Simulation summary

* Sr2BiSbO4BrCl (space group Pm): DFT-PBEsol cell volume (10 atoms) 216.8 Å³, volume per atom 21.68 Å³
* HgCd2BeTe4 (space group I-4): r2SCAN+rVV10 cell volume (16 atoms) 496.5 Å³
* ErTi2Ga4 (space group I4/mmm): SevenNet-0 (machine-learned potential) cell volume (Z = 2) 247.8 Å³
* SnSi7C8 (space group Pm): DFT (LDA) cell volume 170.7 Å³, number of formula units Z 1, volume per atom 10.67 Å³
* TaNb2Mo13 (space group P4/mmm): PET-MAD-S 1.6 (machine-learned potential) cell volume (Z = 1) 257.1 Å³, volume per atom 16.07 Å³
* Ba2HfPbO6 (space group P4/mmm): PBEsol+U cell volume 149.7 Å³, number of atoms in the cell 10, volume per atom 14.97 Å³
* O3-Na3Ni2SbO6: r2SCAN+U cell volume (Z = 2) 259.7 Å³
* Pd4Ag2MgZn (space group P4/mmm): DFT-HSE06 cell volume (8 atoms) 124.5 Å³
* HgTi3N2 (space group P63/mmc): DFT-PBEsol cell volume (Z = 2) 148.1 Å³, volume per atom 12.34 Å³
* zinc-blende ZnTe: DFT-PBE cell volume 235.8 Å³, number of formula units Z 4, volume per atom 29.47 Å³
* YSi2 (space group P6/mmm): DFT (LDA) cell volume 54.17 Å³, number of formula units Z 1
* La2SiO5 (space group C2/c): DFT-r2SCAN cell volume (Z = 8) 986.9 Å³
* Nb6TaMo (space group Cmcm): PET-OMAD-S (machine-learned potential) cell volume (32 atoms) 551.4 Å³
* TaSi4C3Ge2 (space group R3m): GFN1-xTB (tight binding) cell volume (hexagonal axes) 435.5 Å³, number of formula units Z 3
* Na2VCS (space group P-6m2): DFT-PBEsol cell volume (5 atoms) 95.62 Å³
* RuCuAl2 (space group P4/mmm): DFT-PBEsol cell volume 52.53 Å³, number of formula units Z 1